Simulation summary

PBE gives Rb₂CaZnBr₆ (#225) a unit-cell volume (Z = 4) of 1344 Å³ and a volume per atom of 33.60 Å³. r²SCAN gives AgBi5Nb4O18 (Cm) a unit-cell volume (Z = 2) of 765.0 Å³. r²SCAN predicts that AgYS₂ (#227) has a unit-cell volume (64 atoms) of 1386 Å³. r²SCAN gives Ta₃Co₃B₂P (#174) a unit-cell volume (9 atoms) of 103.2 Å³ and a volume per atom of 11.47 Å³. CHGNet 0.3.0 (machine-learned potential) predicts that TaB (#63) has a unit-cell volume of 91.08 Å³ and a number of atoms in the cell of 8. r2SCAN+rVV10 predicts that BiIrSe2 (R-3m) has a unit-cell volume (hexagonal axes, 12 atoms) of 296.8 Å³. PBEsol predicts that TlSbHf₂O₆ (#38) has a unit-cell volume (Z = 2) of 279.1 Å³. r²SCAN gives MoPd₄ (#166) a unit-cell volume (hexagonal axes, Z = 3) of 224.6 Å³. LDA gives Cs₂AgPbCl₆ (#225) a unit-cell volume of 1131 Å³ and a number of formula units Z of 4. PBEsol predicts that Pb (#229) has a unit-cell volume of 59.69 Å³, a number of atoms in the cell of 2 and a volume per atom of 29.84 Å³. r²SCAN gives ordered Ba₀.₅Ca₀.₅ZrO₃ (#44) a unit-cell volume of 279.6 Å³ and a number of atoms in the cell of 20. PET-OMat-S (machine-learned potential) predicts that Ba2RhNi2 (R-3m) has a unit-cell volume (hexagonal axes, 15 atoms) of 448.9 Å³.